At the PBEsol+DMFT level, intermetallic Co2Ir (P-6m2) (remark: not the ground state) shows an electronic heat capacity coefficient γ of 37.80 mJ/(mol K²). According to r2SCAN, intermetallic MgNb2Ir2 (P4/mbm) has an energy above hull of 82 meV/atom, a cohesive energy of 6.23 eV/atom, a states at Fermi level of 0.62 per eV per atom, an unenhanced Sommerfeld coefficient of 7.30 mJ/(mol K²), a density of 11.42 g/cm³ and a formation energy with spin-orbit coupling of -0.460 eV/atom. According to r2SCAN+rVV10, quasi-harmonic to first order, at constant pressure, with the electrons' part, if any, ZnAl2GeN4 (Pmn21) has a heat capacity at constant pressure at 300 K by r2SCAN of 131.2 J/(mol K). At the PBEsol+DMFT level, Ti2BiAs (R-3m) shows an electronic heat capacity coefficient γ of 6.348 mJ/(mol K²). According to r2SCAN, Na8Cu5O10 (Cm) has an isochoric heat capacity (50 K) of 83 J/(mol K), an isochoric heat capacity (100 K) of 223 J/(mol K), an isochoric heat capacity (200 K) of 396 J/(mol K), an isochoric heat capacity (298 K) of 474 J/(mol K), an isochoric heat capacity (600 K) of 545 J/(mol K) and an isochoric heat capacity (1000 K) of 564 J/(mol K). At the r2SCAN level, intermetallic RhZnSn (P4/nmm) shows an energy above hull of 78 meV/atom, a cohesive energy of 3.74 eV/atom, a states at Fermi level of 0.40 per eV per atom, an unenhanced Sommerfeld coefficient of 2.85 mJ/(mol K²), a density of 9.46 g/cm³ and a formation energy with spin-orbit coupling of -0.343 eV/atom. At the r2SCAN, harmonic level, intermetallic Sc2Au (Pnma) shows a vibrational entropy at 298 K by r2SCAN of 108.9 J/(mol K), a highest phonon at Γ without the LO shift by r2SCAN of 256 cm⁻¹, a most imaginary phonon (negative, or 0 if there is none) by r2SCAN of 0 cm⁻¹, a lowest optical phonon at Γ (negative if imaginary) by r2SCAN of 61 cm⁻¹, a mean phonon frequency by r2SCAN of 153 cm⁻¹ and a zero-point energy by r2SCAN of 28.5 meV per atom. At the r2SCAN+rVV10 level, niobium selenide (Nb5Se2) (I4/mmm) shows an energy above hull of 14 meV/atom, a cohesive energy of 6.14 eV/atom, a states at Fermi level of 0.62 per eV per atom, an unenhanced Sommerfeld coefficient of 10.22 mJ/(mol K²) and a density of 7.83 g/cm³. According to r2SCAN+U+rVV10, cobalt gold fluoride (CoAu2F8) (C2/m) has an energy above hull of 131 meV/atom, a states at Fermi level of 0.15 per eV per atom, an unenhanced Sommerfeld coefficient of 3.7 mJ/(mol K²), a density of 7.11 g/cm³ and a formation energy with spin-orbit coupling of -1.391 eV/atom. At the r2SCAN level, intermetallic EuGaSn (P63/mmc) shows an energy above hull of 0.0 meV/atom, a cohesive energy of 3.43 eV/atom, a states at Fermi level of 0.22 per eV per atom, an unenhanced Sommerfeld coefficient of 1.59 mJ/(mol K²), a density of 7.04 g/cm³ and a formation energy with spin-orbit coupling of -0.677 eV/atom. According to r2SCAN, intermetallic Ba6Sr16Ca7 (I4/mmm) has an energy above hull of 58 meV/atom, a cohesive energy of 1.87 eV/atom, a states at Fermi level of 1.01 per eV per atom, an unenhanced Sommerfeld coefficient of 68.7 mJ/(mol K²) and a density of 2.45 g/cm³. According to r2SCAN, strontium manganese ruthenium arsenide (SrMnRuAs2) (I-4m2) has an energy above hull of 104 meV/atom, a cohesive energy of 4.16 eV/atom, a states at Fermi level of 0.44 per eV per atom, an unenhanced Sommerfeld coefficient of 5.25 mJ/(mol K²) and a density of 6.52 g/cm³. At the r2SCAN level, BeGeN2 (Pna21) shows an isochoric heat capacity (50 K) of 2.8 J/(mol K), an isochoric heat capacity (100 K) of 12.8 J/(mol K), an isochoric heat capacity (200 K) of 37.2 J/(mol K), an isochoric heat capacity (298 K) of 58.0 J/(mol K), an isochoric heat capacity (600 K) of 85.2 J/(mol K) and an isochoric heat capacity (1000 K) of 94.0 J/(mol K). According to r2SCAN, intermetallic ZrTa4Nb (P-3m1) has an energy above hull of 98 meV/atom, a cohesive energy of 7.23 eV/atom, a states at Fermi level of 1.41 per eV per atom, an unenhanced Sommerfeld coefficient of 19.86 mJ/(mol K²), a density of 13.45 g/cm³ and a formation energy with spin-orbit coupling of 0.088 eV/atom. At the r2SCAN level, intermetallic Fe2Pd9In (P4/mmm) shows an energy above hull of 12 meV/atom, a cohesive energy of 4.31 eV/atom, a states at Fermi level of 0.53 per eV per atom, an unenhanced Sommerfeld coefficient of 15.0 mJ/(mol K²) and a density of 10.99 g/cm³. At the r2SCAN+rVV10 level, CuHTe (P-1) shows an energy above hull of 18 meV/atom, a cohesive energy of 3.02 eV/atom, a states at Fermi level of 0.22 per eV per atom, an unenhanced Sommerfeld coefficient of 1.56 mJ/(mol K²), a density of 5.65 g/cm³ and a formation energy with spin-orbit coupling of -0.027 eV/atom. According to r2SCAN, lanthanum copper arsenide (LaCuAs2) (Fmm2) has an energy above hull of 0.0 meV/atom, a cohesive energy of 4.39 eV/atom, a states at Fermi level of 0.17 per eV per atom, an unenhanced Sommerfeld coefficient of 1.64 mJ/(mol K²) and a density of 6.98 g/cm³. At the r2SCAN+rVV10 level, tantalum antimonide (TaSb) (P4/nmm) shows an energy above hull of 101 meV/atom, a cohesive energy of 5.68 eV/atom, a states at Fermi level of 0.25 per eV per atom, an unenhanced Sommerfeld coefficient of 1.18 mJ/(mol K²), a density of 12.23 g/cm³ and a formation energy with spin-orbit coupling of -0.126 eV/atom. At the r2SCAN level, Nb2Co3Ga (P63/mmc) shows an energy above hull of 55 meV/atom, a cohesive energy of 5.20 eV/atom, a states at Fermi level of 0.70 per eV per atom, an unenhanced Sommerfeld coefficient of 9.96 mJ/(mol K²) and a density of 8.72 g/cm³. At the r2SCAN+rVV10 level, melt-quenched amorphous Ta2O5-GeO2-TiO2 (35.1 mol% GeO2 and 29.7 mol% TiO2, balance Ta2O5) (remark: a learned potential made the glass) shows a vibrational entropy at 300 K of 2.33 k_B per atom and a zero-point energy of 74.5 meV/atom. According to r2SCAN, intermetallic Au6Bi5 (Cmmm) has an energy above hull of 52 meV/atom, a cohesive energy of 2.86 eV/atom, a states at Fermi level of 0.40 per eV per atom, an unenhanced Sommerfeld coefficient of 10.3 mJ/(mol K²), a density of 13.93 g/cm³ and a formation energy with spin-orbit coupling of 0.093 eV/atom. At the r2SCAN level, magnesium rhodium palladium silicide (Mg4RhPdSi2) (P-6m2) shows an energy above hull of 9 meV/atom, a cohesive energy of 3.74 eV/atom, a states at Fermi level of 0.17 per eV per atom, an unenhanced Sommerfeld coefficient of 3.20 mJ/(mol K²) and a density of 4.47 g/cm³. At the r2SCAN+rVV10 level, Fr2TlAuCl6 (Fm-3m) shows an energy above hull of 49 meV/atom, a states at Fermi level of 0.27 per eV per atom, an unenhanced Sommerfeld coefficient of 6.5 mJ/(mol K²), a density of 5.95 g/cm³ and a formation energy with spin-orbit coupling of -1.397 eV/atom. As measured, GdO3V (Pnma) has a heat capacity of 98.4 J/(mol K) (298 K). According to r2SCAN+U, perovskite GdO3V has an isochoric heat capacity (50 K) of 14.0 J/(mol K), an isochoric heat capacity (100 K) of 37.5 J/(mol K), an isochoric heat capacity (200 K) of 77.0 J/(mol K), an isochoric heat capacity (298 K) of 97.5 J/(mol K), an isochoric heat capacity (600 K) of 116.5 J/(mol K) and an isochoric heat capacity (1000 K) of 121.5 J/(mol K).